Simulation summary

| Compound | Symmetry | Case | Method | Remark | Result |
|---|---|---|---|---|---|
| tetragonal ZnBeTe₂ | P4̄m2 | temperature: 300 | Boltzmann equation in the hybrid HSE06 | - | orientation-averaged phonon thermal conductivity at 300 K calculated with the HSE06 hybrid functional 15.2 W/mK; lattice thermal conductivity along the least conductive direction at 300 K (BTE, HSE06) 10.50 W/mK; highest-to-lowest directional ratio of lattice thermal conductivity κl at 300 K obtained by solving the BTE with HSE06 1.67; phonon ⟨Γ/ω⟩ at 300 K (HSE06, BTE) 0.67 %; κC/(κP + κC) at 300 K (phonon BTE, HSE06) 0.81 % |
| orthorhombic NiPd₂O₃ | Cccm | temperature: 300 | Boltzmann equation in the hybrid HSE06 | without scattering by spins | orientation-averaged phonon thermal conductivity at 300 K calculated with the HSE06 hybrid functional 42.5 W/mK; lattice thermal conductivity along the least conductive direction at 300 K (BTE, HSE06) 36.12 W/mK; highest-to-lowest directional ratio of lattice thermal conductivity κl at 300 K obtained by solving the BTE with HSE06 1.27 |